FrCr5Se8 (space group C2/m) by r²SCAN => electrons per atom (filled shells, Cr 3d) 4.7, band centre from the valence band top (filled shells, Cr 3d) -2.28 eV, electrons per atom (filled shells, Se 4p) 4.7, band centre from the valence band top (filled shells, Se 4p) -2.92 eV
C6H6N2O2S (space group #14) by r2SCAN+rVV10 => electrons per atom (filled shells, N 2p) 3.6, band centre from the valence band top (filled shells, N 2p) -4.18 eV, electrons per atom (filled shells, S 3p) 3.9, band centre from the valence band top (filled shells, S 3p) -2.54 eV
SrY4Se5 (space group #12) by r2SCAN+rVV10 => electrons per atom (filled shells, Y 4d) 2.2, electrons per atom (filled shells, Se 4p) 4.7, band centre from the Fermi level (filled shells, Se 4p) -5.04 eV
La6NiIr2 (space group #14) by r²SCAN => electrons per atom (filled shells, Ir 5d) 8.0, band centre from the Fermi level (filled shells, Ir 5d) -2.67 eV
LaAu4Zn2Al (space group R-3m) by r²SCAN => electrons per atom (filled shells, Zn 3d) 10, band centre from the Fermi level (filled shells, Zn 3d) -7.62 eV, electrons per atom (filled shells, Al 3p) 2.7, band centre from the Fermi level (filled shells, Al 3p) -4.53 eV
Ba6Pd5O15 (space group #5) by r²SCAN => electrons per atom (filled shells, Ba 5p) 5.9, band centre from the valence band top (filled shells, Ba 5p) -11.54 eV, electrons per atom (filled shells, Pd 4d) 8.0, band centre from the valence band top (filled shells, Pd 4d) -3.79 eV, electrons per atom (filled shells, O 2p) 5.1, band centre from the valence band top (filled shells, O 2p) -2.96 eV
FeCoAlB2 (space group #38) by r²SCAN => electrons per atom (filled shells, B 2p) 2.7, band centre from the Fermi level (filled shells, B 2p) -6.18 eV
Pd7GeP2 (space group #139) by r²SCAN => electrons per atom (filled shells, Pd 4d) 9.2, band centre from the Fermi level (filled shells, Pd 4d) -3.63 eV, electrons per atom (filled shells, Ge 4s) 1.5, band centre from the Fermi level (filled shells, Ge 4s) -8.88 eV, electrons per atom (filled shells, Ge 4p) 2.6, band centre from the Fermi level (filled shells, Ge 4p) -4.28 eV
Ba2IrPdGe (space group P4/nmm) by r²SCAN => electrons per atom (filled shells, Ba 5p) 6.0, band centre from the Fermi level (filled shells, Ba 5p) -13.96 eV, electrons per atom (filled shells, Ir 5d) 8.2, band centre from the Fermi level (filled shells, Ir 5d) -3.10 eV, electrons per atom (filled shells, Pd 4d) 9.7, band centre from the Fermi level (filled shells, Pd 4d) -2.85 eV
CsHgSbCl6 (space group P312) by r2SCAN+rVV10 => electrons per atom (filled shells, Cs 5p) 6.0, band centre from the valence band top (filled shells, Cs 5p) -6.75 eV, electrons per atom (filled shells, Hg 5d) 10, band centre from the valence band top (filled shells, Hg 5d) -5.65 eV, electrons per atom (filled shells, Sb 5s) 2.0, band centre from the valence band top (filled shells, Sb 5s) -6.88 eV
HgC2NH2I2 (space group P-1) by r2SCAN+rVV10 => electrons per atom (filled shells, Hg 5d) 9.9, band centre from the valence band top (filled shells, Hg 5d) -5.89 eV, electrons per atom (filled shells, C 2p) 2.7, band centre from the valence band top (filled shells, C 2p) -5.79 eV, electrons per atom (filled shells, N 2p) 3.6, band centre from the valence band top (filled shells, N 2p) -4.72 eV
La2Bi7O14 (space group #1) by r2SCAN+rVV10 => electrons per atom (filled shells, Bi 6p) 1.5, band centre from the valence band top (filled shells, Bi 6p) -3.46 eV, electrons per atom (filled shells, O 2p) 4.9, band centre from the valence band top (filled shells, O 2p) -2.37 eV
K3Sn2Br7 (space group #139) by r2SCAN+rVV10 => electrons per atom (filled shells, K 3p) 6.0, band centre from the valence band top (filled shells, K 3p) -15.06 eV, electrons per atom (filled shells, Sn 5s) 1.9, band centre from the valence band top (filled shells, Sn 5s) -6.20 eV, electrons per atom (filled shells, Sn 5p) 1.6, electrons per atom (filled shells, Br 4p) 5.5
D024 ZrPd3 (space group #194) by r²SCAN => electrons per atom (filled shells, Zr 4d) 2.8, band centre from the Fermi level (filled shells, Zr 4d) -3.51 eV, electrons per atom (filled shells, Pd 4d) 9.3, band centre from the Fermi level (filled shells, Pd 4d) -3.66 eV
ScAlSn (space group #63) by r²SCAN => electrons per atom (filled shells, Sn 5p) 3.0, band centre from the Fermi level (filled shells, Sn 5p) -2.88 eV
SrCoWO6 (space group #5) by r2SCAN+U => electrons per atom (filled shells, Co 3d) 6.9, band centre from the valence band top (filled shells, Co 3d) -3.24 eV, electrons per atom (filled shells, W 5d) 2.9, band centre from the valence band top (filled shells, W 5d) -4.18 eV, electrons per atom (filled shells, O 2p) 4.9, band centre from the valence band top (filled shells, O 2p) -2.39 eV